Ti6MoWCo4 [I4/mmm] / SCAN / D(E) averaged from about 0.4 eV below to about 0.4 eV above E$_F$ 0.878 states/eV per atom
tetragonal Sr$_3$Ti$_2$O$_7$(001)/orthorhombic Sb$_2$Se$_3$(100) junction / r2SCAN+rVV10 / ideal work of separation (W$_{sep}$) 0.324 J m-2 / closest atomic contact across the interface 3.01 angstrom / interface dipole potential -0.564 eV
Ag$_2$PdF$_4$ [I4/mmm] / r2SCAN / shear modulus μ 7.0 GPa / E 19.9 GPa / ν 0.43 / mass density 6.30 g/cm³ / bulk modulus of elasticity 48.3 GPa / Ranganathan–Ostoja-Starzewski anisotropy index 2.8
ordered BaYAs$_{0.5}$P$_{0.5}$ [Imma] / r2SCAN+rVV10 / atomic volume 35.8 Å3/atom
SrRhZn2Ga [P4/mmm] / r2SCAN / ρλ product along the least favorable axis 30.2 ×10⁻¹⁶ Ω m²
Fe$_2$PdSn [P3m1] / r2SCAN (remark: the magnetic order is undecided) / maximum local moment m$_{max}$ 3.08 μ_B / magnetisation μ$_{0M}$ 0.98 T / magnitude of the spin polarisation of the Fermi-level density of states 38 % / energy change from FM to the most stable non-FM ordering 0.0 meV per magnetic atom
TiZrGe [I4/mmm] / MACE-MPA-0 (machine-learned potential) / elastic tensor component C$_{44}$ 58.82 GPa / Poisson's ratio ν$_H$ in the Hill approximation 0.291
hexagonal Ta$_2$GaC(0001)/tetragonal TaO$_2$(110) junction / r2SCAN+rVV10 / ideal work of separation (W$_{sep}$) 3.15 J m-2 / closest atomic contact across the interface 1.96 angstrom / Φ(Ta$_2$GaC) − Φ(TaO$_2$) 0.80 eV